Computed values

Task: estimate the DFT-r2SCAN result for V9Ir (space group C2/m).
Answer: elastic stiffness C46 13.7 GPa

Q: What does DFT-r2SCAN give for PbMgF<sub>6</sub> (space group R-3, no. 148) (calculated at 300 K)?
A: The frequency at 50% cumulative lattice thermal conductivity for 100 nm grains is 56 cm-1 and the frequency at 90% cumulative lattice thermal conductivity for 100 nm grains is 167 cm-1.

Task: estimate the HSE06+BSE result for triclinic C9H8BrNS (space group P-1).
Answer: lowest direct exciton binding energy 2.167 eV and lowest dipole-allowed exciton energy 2.294 eV

Q: What does DFT-r2SCAN give for Sr<sub>3</sub>Ga<sub>2</sub>HfO<sub>8</sub> (space group P-3m1, no. 164)?
A: The ΔH<sub>f</sub> is -2.89 eV per atom.

Q: What does BEEF-vdW give for a neutral La interstitial in LaPdBi2 (space group C2/m) (32-atom cell)?
A: The electronic DOS in a window of about ±0.4 eV centered on the Fermi energy is 0.515 states/eV per atom.

Q: What does DFT-r2SCAN give for α-KAlH<sub>4</sub>?
A: The density is 1.28 g/cm³ and the cohesion energy is 2.57 eV per atom.
Measurements on it find a density of 1.24 g/cm³.

Task: estimate the DFT-r2SCAN result for LaPt4Zn (space group Cmmm).
Answer: 5d-projected local density of states at the Fermi level per eV per lanthanum atom 0.32, 4f-projected local density of states at the Fermi level per eV per lanthanum atom 0.052, 5d-projected local density of states at the Fermi level per eV per platinum atom 0.33 and 3d-projected local density of states at the Fermi level per eV per zinc atom 0.013

Q: What does DFT-r2SCAN give for Ho<sub>3</sub>SbO<sub>3</sub> (space group C2/m, no. 12)?
A: The electric field gradient V<sub>zz</sub> at Sb is 3.83 ×10²¹ V/m², the EFG asymmetry (Sb) is 0.27, the magnitude of the Sb quadrupole coupling constant is 50.3 MHz and the highest Sb NQR frequency is 14.9 MHz.

Task: estimate the r²SCAN with HSE06 band edges result for a substitutional Ti impurity at the Ta site (Ti<sub>Ta</sub>) in Sr<sub>2</sub>InTaO<sub>6</sub> (space group C2/m, no. 12) (defect formation energy minimized over growth conditions) (remark: further charges may be stable).
Answer: formation energy in the 0 charge state with the Fermi level at the valence band maximum 1.46 eV, formation energy in the -1 charge state with the Fermi level at the valence band maximum 2.62 eV and formation energy in the -2 charge state with the Fermi level at the valence band maximum 8.04 eV

Q: What does DFT-PBEsol give for ordered Ga<sub>0.5</sub>Al<sub>0.5</sub>BAs<sub>2</sub> (space group Amm2, no. 38)?
A: The longitudinal wave speed c<sub>L</sub> in a polycrystal is 6.112 km s⁻¹, the polycrystalline transverse sound velocity is 3.637 km s⁻¹ and the Debye characteristic temperature from elastic data is 458.6 K.

Q: What does r²SCAN+U give for MgMnAsO<sub>6</sub> (space group P-31c, no. 163)?
A: The number of 2p electrons per oxygen atom in filled states is 4.9 and the occupied O 2p band center relative to the Fermi level is -2.92 eV.

Task: estimate the r²SCAN with spin–orbit coupling result for electrons in RbBa<sub>4</sub>Sb<sub>3</sub>O (space group I4/mcm, no. 140) (remark: The undoped crystal's own electrons and holes change the coefficient by 10 μV/K or more up to 10¹⁸ per cm³ at 900 K, and the second set's often at heavier doping and lower temperature too. Those values hang on the gap, and on giving electrons and holes the same relaxation time. r2SCAN usually makes a gap too narrow. HSE06 gives these bands a gap of 1.51 eV).
Answer: Seebeck coefficient α for a doping density of 1e+18/cm³ at 900 K -635 uV/K, Seebeck coefficient α for a doping density of 1e+19/cm³ at 900 K -557 uV/K, Seebeck coefficient α for a doping density of 1e+20/cm³ at 900 K -359 uV/K and Seebeck coefficient α for a doping density of 1e+21/cm³ at 900 K -152 uV/K

Task: estimate the r²SCAN with HSE06 band edges result for N on O's site in In6WO12 (space group R-3) (site 18f at 0.02 0.18 0.88).
Answer: zero-phonon transition energy for electron capture by the q = 0 defect 1.97 eV, d<sub>FC</sub> (electron capture, initial charge state 0) 1.49 eV, average vibrational quantum for electron capture by a centre of charge 0 50 meV, Huang–Rhys factor S (lower bound, electron capture, q = 0) 29.8 and classical electron capture barrier for charge state 0 0.04 eV

Task: estimate the r²SCAN and r²SCAN+rVV10 result for Ba<sub>2</sub>SiS<sub>4</sub> (space group Pnma, no. 62).
Answer: wavenumber of the highest-lying longitudinal polar phonon 577 cm-1

Q: What does r²SCAN+rVV10 give for La<sub>2</sub>InSe (space group Cmcm, no. 63)?
A: The reflectivity at 450 nm is 33 %, the reflectivity at 550 nm is 40 %, the reflectivity at 633 nm is 44 % and the reflectivity at 650 nm is 44 %.

Task: estimate the r²SCAN+rVV10 result for InIr3S6 (space group I41/amd) (temperature: 300).
Answer: phonon thermal conductivity κ<sub>ph</sub> in the direction where it is highest, from the Boltzmann equation with r2SCAN at 300 K 20.48 W/(m K), κ<sub>L</sub> (avg., isotopically pure, 300 K, r2SCAN-BTE) 18.75 W/(m K), 4-phonon to total scattering rate ratio for heat-carrying modes (phonon BTE, r2SCAN, 300 K) 3.0 %, phonon MFP at 50% of cumulative κ<sub>L</sub> at 300 K from the Boltzmann transport equation with r2SCAN 196.5 nm, lattice thermal conductivity along the a axis at 300 K from the Boltzmann transport equation with r2SCAN 20.48 W/(m K) and phonon thermal conductivity along b at 300 K from r²SCAN Boltzmann transport calculations 20.48 W/(m K)

Task: estimate the DFT-r2SCAN result for LaZnCl<sub>5</sub> (space group C2/c, no. 15).
Answer: r2SCAN band gap without spin-orbit coupling 4.83 eV

Task: estimate the DFT-r2SCAN result for LaIrPd (space group Imma, no. 74).
Answer: elastic stiffness C11 189 GPa, elastic stiffness C12 113 GPa, elastic stiffness C13 131 GPa, elastic stiffness C22 237 GPa, elastic stiffness C23 124 GPa and elastic stiffness C33 190 GPa

Task: estimate the DFT-PBEsol result for SrAuAs (space group P-6m2, no. 187).
Answer: electronic DOS in a window of about ±0.2 eV centered on the Fermi energy 0.254 states/eV per atom and avg. Fermi velocity v<sub>F</sub> 3.869 10⁵ m/s

Task: estimate the r²SCAN+rVV10 result for NbSi<sub>2</sub>(10-10) (P6<sub>2</sub>22) on HfO<sub>2</sub>(101) (P4<sub>2</sub>/nmc).
Answer: shortest interatomic distance across the interface 2.00 Å and interfacial dipole shift -0.463 eV

Q: What does MACE-MPA-0 (machine-learned potential) give for Sc4Co2NiZn (space group R-3m) (+3% uniaxial strain along [1-100])?
A: The strain energy per atom is 4.924 meV atom⁻¹ and the applied uniaxial stress (σ > 0 for tension) is 3.196 GPa.

Q: What does DFT-HSE06 give for ZnGaAlO<sub>4</sub> (space group Imma, no. 74)?
A: The κ<sub>L</sub> along a at 300 K (HSE06, BTE) is 23.67 W/(m K), the BTE-calculated LTC along the b axis at 300 K using HSE06 is 24.40 W/(m K), the κ<sub>L</sub>,c (300 K, BTE, HSE06) is 23.00 W/(m K), the HSE06 BTE mean free path Λ<sub>50</sub> at 50% thermal conductivity accumulation at 300 K is 129.5 nm, the average lattice thermal conductivity without isotope scattering at 300 K from the Boltzmann transport equation using HSE06 is 24.15 W/(m K) and the four-phonon scattering fraction for heat-carrying phonons at 300 K (BTE, HSE06) is 2.6 %.

Q: What does r²SCAN+rVV10 give for ordered W<sub>0.75</sub>Mo<sub>0.25</sub>Se<sub>1.5</sub>Te<sub>0.5</sub> (space group Pmm2, no. 25) (remark: doubtful: it includes the strain energy of another functional's geometry)?
A: The ΔH<sub>f</sub> is -0.49 eV per atom.

Task: estimate the r²SCAN+rVV10 result for LiPb<sub>2</sub>GaCl<sub>6</sub> (space group R3, no. 146).
Answer: electron mass m* in the basal (ab) plane 1.8 m_0 and effective mass of electrons along the crystallographic c axis 2.0 m_0